DFT results

We ran r2SCAN on a (100)-oriented surface of lithium niobium oxide LiNb₁₃O₃₃ (space group C2/m, no. 12) (outermost layer a half-occupied layer of O, subsurface Nb, O, a half-occupied layer of O, NbO, O, a half-occupied layer of O and NbO₂) and found that its outer atoms move out from slab middle (O) is 0.16 Å.
We ran r2SCAN+U+rVV10 on a (010)-oriented surface of C₄H₆Mn₂O₆ (space group P2₁/c, no. 14) (outermost layer H₂O, subsurface O) and found that its outer atoms move out from slab middle (O) is 0.02 Å.
We ran r2SCAN on a (211)-oriented surface of A15 Ta₃Sn (outermost layer Ta, subsurface TaSn) and found that its outer atoms move out from slab middle (Ta) is -0.28 Å.
We ran r2SCAN+rVV10 on a (11-21)-oriented surface of Yb-Mg-Bi compound YbMg₂Bi₂ (space group P-3m1, no. 164) (outermost layer Mg, subsurface Bi) and found that its outer atoms move out from slab middle (Mg) is -0.93 Å.
When a (010)-oriented surface of titanium germanide Ti₅Ge₄ (space group Pnma, no. 62) (outermost layer Ge, subsurface Ti) is calculated with r2SCAN, the outer atoms move out from slab middle (Ge) is -0.02 Å.
When the (100) surface of YbNi4Au (space group F-43m) (ending in half a plane of Au over 2 Ni) is calculated with r2SCAN, the outer atoms move out from slab middle (Au) is -0.23 Å.
When a (001)-oriented surface of zirconium silicide Zr₃Si (space group P4₂/n, no. 86) (outermost layer Zr (out of ZrSi), subsurface Si (out of ZrSi), Zr, Zr, Zr, Zr, ZrSi, ZrSi and Zr) is calculated with r2SCAN, the outer atoms move out from slab middle (Zr) is -0.26 Å.
We ran r2SCAN+rVV10 on a (010)-oriented surface of strontium lanthanum gallium sulfide SrLaGaS₄ (space group P2₁/m, no. 11) (outermost layer S, subsurface SrLaGaS₂) and found that its outer atoms move out from slab middle (S) is -0.16 Å.
When a (101)-oriented surface of Zr-Sn-Bi compound ZrSnBi (space group P4/nmm, no. 129) (outermost layer Bi, subsurface Sn) is calculated with r2SCAN+rVV10, the outer atoms move out from slab middle (Bi) is -0.22 Å.
We ran r2SCAN+rVV10 on a (110)-oriented surface of K-Au-Bi compound K₂AuBi (space group Cmcm, no. 63) (outermost layer K, subsurface Bi) and found that its outer atoms move out from slab middle (K) is -0.47 Å.
We ran r2SCAN on a (010)-oriented surface of CrB-type YSi (outermost layer Y, subsurface Si) and found that its outer atoms move out from slab middle (Y) is -0.09 Å.
When the (101) surface of VAuAl (space group P4/nmm) (ending in Au over V) is calculated with r2SCAN, the outer atoms move out from slab middle (Au) is -0.16 Å.
When a (10-14)-oriented surface of FeTi₂(PO₄)₃ (space group R-3c, no. 167) (outermost layer O, subsurface TiO) is calculated with r2SCAN, the outer atoms move out from slab middle (O) is -0.14 Å.
We ran r2SCAN on a (110)-oriented surface of B2 YRh (space group Pm-3m, no. 221) (outermost layer YRh, subsurface YRh) and found that its outer atoms move out from slab middle (Y) is 0.06 Å and its outer atoms move out from slab middle (Rh) is -0.21 Å.
We ran r2SCAN on the (100) surface of Ba3MgGeN4 (space group Pnna) (ending in 2 Ba over 2 N and 2 N) (remark: The ionisation energy lies outside the usual range, so it may be wrong) and found that its outer atoms move out from slab middle (Ba) is 0.43 Å.
We ran r2SCAN+rVV10 on a (100)-oriented surface of C₄H₁₄F₂N₂O₁₀P₂U₂ (space group P-1, no. 2) (outermost layer O, subsurface a half-occupied layer of F and H) and found that its outer atoms move out from slab middle (O) is -0.13 Å.
We ran r2SCAN on a (101)-oriented surface of Er-Zn compound ErZn₂ (space group Imma, no. 74) (outermost layer 2 Zn, subsurface Er) and found that its outer atoms move out from slab middle (Zn) is -0.03 Å.
When the (10-14) surface of TlTmS2 (space group R-3m) (ending in S over TlTm) is calculated with r2SCAN+rVV10, the outer atoms move out from slab middle (S) is -0.08 Å.
We ran r2SCAN+U on the (10-1) surface of SrVF6 (space group P-1) (ending in F over F and F) and found that its outer atoms move out from slab middle (F) is -0.08 Å.
When the (10-11) surface of beta-YAl3 (space group R-3m) (ending in half a plane of YAl over Y) is calculated with r2SCAN, the outer atoms move out from slab middle (Al) is -0.36 Å and the outer atoms move out from slab middle (Y) is -0.11 Å.
When a (021)-oriented surface of niobium selenide NbSe₅ (space group Cmcm, no. 63) (outermost layer a half-occupied layer of Se, subsurface a half-occupied layer of Se and Se) is calculated with r2SCAN+rVV10, the outer atoms move out from slab middle (Se) is -0.09 Å.
When a (11-20)-oriented surface of Fe-Al compound Fe₃Al₁₃ (space group R3c, no. 161) (outermost layer a half-occupied layer of Al, subsurface 2 Al) is calculated with r2SCAN, the outer atoms move out from slab middle (Al) is -0.14 Å.
When the (010) surface of K2NaGaP2 (space group Ibam) (ending in K over P) is calculated with r2SCAN+rVV10, the outer atoms move out from slab middle (K) is 0.01 Å.
When a (001)-oriented surface of lanthanum manganese copper germanide LaMnCuGe₂ (space group I-4m2, no. 119) (outermost layer a half-occupied layer of La, subsurface Ge) is calculated with r2SCAN, the outer atoms move out from slab middle (La) is -0.36 Å.